r2SCAN+rVV10 shifted to the HSE06 gap run on monoclinic CsRb2YCl6 in #14 finished: static index of refraction (electronic only) = 1.61, ion-clamped dielectric constant = 2.60, RI at 589 nm = 1.63, birefringence Δn at long wavelengths = 0.009, optical birefringence at 589 nm = 0.009, Abbe no. = 45